[HSE06 hybrid DFT] Zr₆In₂N (No. 225), lattice fixed to that of Ti₆In₂N: computed band gap = 0.00 eV